{"formula": "Na3ScF6", "sg": "P21/c", "xc": "r2SCAN", "unit cell volume (Z = 2) [Å³]": 257.8, "volume per atom [Å³]": 12.89}
{"formula": "La₄Sn₂I₃", "sg": "P3̄m1", "xc": "r²SCAN+rVV10", "unit cell volume (9 atoms) [Å³]": 341.9}
{"formula": "BeHg₃S₄", "sg": "I4̄2m", "xc": "PET-OMat-S (machine-learned potential)", "unit cell volume (Z = 2) [Å³]": 368.7, "volume per atom [Å³]": 23.05}
{"formula": "HgHfS₂", "sg": "R3̄m", "xc": "r²SCAN+rVV10", "unit cell volume (hexagonal axes, 12 atoms) [Å³]": 292.8}
{"formula": "Hf₄NiC₂", "sg": "Cmcm", "xc": "r2SCAN", "unit cell volume [Å³]": 422.2, "number of atoms in the cell": 28}
{"formula": "Sn₃ZnO₄", "sg": "Amm2", "xc": "HSE06+D3", "unit cell volume (Z = 2) [Å³]": 278.4}
{"formula": "Sr₃Al₂Cd₄", "sg": "C2/m", "xc": "PBEsol", "remark": "doubtful", "unit cell volume (18 atoms) [Å³]": 487.7, "volume per atom [Å³]": 27.10}
{"formula": "RbLaRu₂O₆", "sg": "P4/mmm", "xc": "SevenNet-l3i5 (machine-learned potential)", "unit cell volume (Z = 1) [Å³]": 128.6}
{"formula": "Fe₃Sn", "sg": "P6₃/mmc", "xc": "PBEsol", "unit cell volume (8 atoms) [Å³]": 105.5}
{"formula": "LaPtSb", "sg": "P63mc", "xc": "r²SCAN+rVV10", "unit cell volume (Z = 4) [Å³]": 311.6}
{"formula": "orthorhombic CaFeO₃", "xc": "r²SCAN+U", "unit cell volume (Z = 4) [Å³]": 214.4}
{"formula": "CaTiF₅", "sg": "C2/c", "xc": "r²SCAN+U", "unit cell volume [Å³]": 418.6, "number of formula units Z": 4}
{"formula": "ErRhGa", "sg": "Pnma", "xc": "r2SCAN", "unit cell volume (12 atoms) [Å³]": 220.0}
{"formula": "PbHgS₂", "sg": "C2/m", "xc": "PBEsol", "unit cell volume [Å³]": 365.4, "number of formula units Z": 4}
{"formula": "TaNbAs₂P₂", "sg": "P1̄", "xc": "r2SCAN", "unit cell volume [Å³]": 205.8, "number of atoms in the cell": 12}
{"formula": "Pd₄AgGa", "sg": "Cmmm", "xc": "r²SCAN+rVV10", "unit cell volume (12 atoms) [Å³]": 178.7, "volume per atom [Å³]": 14.89}